Ba2LaO7Ti2 (space group I4/mmm, tetragonal) by r²SCAN+U => total spin moment per formula unit 0.00 μB
BaCuTe3Y (space group Cmcm, orthorhombic) by HSEsol => net magnetic moment per f.u. 0.00 μ_B
MgSnS2 (space group Pnma) by HSE06+D3 => magnetic moment 0.00 μB/formula unit
CrI6LiRb2 (space group P-3m1, trigonal) by r²SCAN+rVV10 (remark: other calculations of this phase find no net moment) => magnetic moment 3.0 μB per formula unit
GaK3Sn3Sr (space group Cc, monoclinic) by r2SCAN meta-GGA => total spin moment 0.00 μB/formula unit
Ca2Mg4As3P (space group P3m1) by r²SCAN+rVV10 => total magnetic moment 0.00 μB per formula unit
Bi4Co3F6O6 (space group P1, triclinic) by r2SCAN meta-GGA (remark: another spin order may be lower) => net moment per formula unit 3.00 μB
Cl6Li2MnPb (space group R-3, rhombohedral) by GGA-PBEsol (remark: another spin order may be lower) => net moment 5.0 μB/formula unit
BeCu2GeS4 (space group I-4, tetragonal) by r²SCANh => net magnetic moment 0.00 μB per formula unit
Ba5NiSn3O12 (space group P31m) by PBE+U (remark: another spin order may be lower) => total magnetic moment 2.00 μB per formula unit
Ca3CdMgO5 (space group Cm, monoclinic) by r2SCAN meta-GGA => total magnetic moment 0.00 μB/formula unit
As2Fe2O7Rb2 (space group Imm2, orthorhombic) by PBE+U => net moment per formula unit 0.00 μB
EuS (space group Fm-3m) by GGA-PBEsol => magnetic moment 6.90 μB per formula unit
Ba4Fe2Hf2O11 (space group P4/mmm) by r2SCAN meta-GGA => magnetic moment per formula unit 0.00 μB
BiO7TlY2 (space group C2221, orthorhombic) by r2SCAN meta-GGA => magnetic moment per formula unit 0.00 μB
AgTeO3 (space group P21/m) by r2SCAN meta-GGA => net moment per formula unit 0.00 μB
As2SiTl2 (space group C2/c, monoclinic) by r²SCAN+rVV10 => net magnetic moment 0.00 μB per formula unit
CoCuIrTi (space group Pmmm, orthorhombic) by mBEEF (remark: another spin order may be lower) => total spin moment per formula unit 1.00 μB
F6Pb2Sn (space group Aem2, orthorhombic) by r²SCAN+rVV10 => magnetic moment per formula unit 0.00 μB
NiAs-type NiBi (space group P63/mmc) by GGA-PBE => magnetic moment per formula unit 0.00 μB
SSe5 (space group P2/c, monoclinic) by rev-vdW-DF2 => net magnetic moment 0.00 μB per formula unit
Cu3SiTe (space group Cmcm, orthorhombic) by r²SCAN+rVV10 => total spin moment 0.00 μB per formula unit
Hf5TaC4 (space group C2/m) by r2SCAN meta-GGA => magnetic moment 0.00 μB/formula unit
Li4Pt3Si (space group R32, rhombohedral) by r2SCAN meta-GGA => magnetic moment 0.00 μB/formula unit